First-principles data

r2SCAN gives Pd₅Ga₂ in Pnma, No. 62 a unit cell volume (Z = 4) of 410.5 Å³ and a volume per atom of 14.66 Å³.
MACE-MPA-0 (machine-learned potential) gives As₂Sn₂O₇ in Fd-3m, No. 227 a unit cell volume (Z = 8) of 1112 Å³ and a volume per atom of 12.64 Å³.